1. Hf4PbC3 (No. 194): DFT (r2SCAN) V/N 15.2 A^3/atom
2. PtTi2O6 (P21/c): DFT (r2SCAN) V/N 10.4 A^3/atom
3. In2SeMoO8 (No. 65): DFT-PBEsol V/N 12.1 A^3/atom
4. Au3Hg2 (I4/mmm): PET-OMAD-S (machine-learned potential) V/N 18.4 A^3/atom
5. Na2FeF6 (No. 139): r²SCAN+U V/N 12.4 A^3/atom
6. Cu2CdSnTe2Se2 (No. 42): hybrid DFT (HSE06) V/N 27.6 A^3/atom
7. NbWIrO9 (No. 156): DFT-PBEsol V/N 13.8 A^3/atom
8. SrZrF6 (No. 225): DFT-PBEsol (remark: doubtful) V/N 21.5 A^3/atom
9. NbGeSb (No. 129): DFT (r2SCAN) V/N 19.1 A^3/atom
10. Ba2Y2O5 (No. 12), under uniaxial strain of -4.5% in the [100] direction: BEEF-vdW V/N 17.5 A^3/atom
11. Ba5La (No. 10): DFT (r2SCAN) V/N 59.9 A^3/atom
12. Bi-2223 (Sr2Ca2Bi2Cu3O10): r²SCAN+U V/N 14.0 A^3/atom
13. MgHgO2 (No. 166): optB88-vdW V/N 13.9 A^3/atom
14. TaNbNiAl (No. 216): rMS-RPBEl V/N 15.4 A^3/atom
15. NbNi5Pd3 (No. 44): MACE-MPA-0 (machine-learned potential) V/N 13.2 A^3/atom
16. Gd3AgO6 (No. 2): DFT (r2SCAN) V/N 14.0 A^3/atom
17. Nb3MoN4 (No. 187), +1% (0001) biaxial strain: rev-vdW-DF2 V/N 10.6 A^3/atom
18. CuCoCr2Te6 (No. 25): r²SCAN+rVV10 V/N 24.5 A^3/atom
19. YNi4Sn (No. 65): PET-OMat-S (machine-learned potential) V/N 15.2 A^3/atom
20. Na2InUTe4 (P2/m): r²SCAN+rVV10 V/N 31.4 A^3/atom
21. Pt6Bi2P (No. 12): DFT (r2SCAN) V/N 18.0 A^3/atom
22. Ti4WC5 (I4/m): DFT (r2SCAN) V/N 10.1 A^3/atom
23. Y4N2STe2 (No. 12), under uniaxial strain of -1.6% in the [001] direction: DFT-PBEsol V/N 23.1 A^3/atom
24. Ti4Sb2S11 (No. 2): r²SCAN+rVV10 V/N 23.4 A^3/atom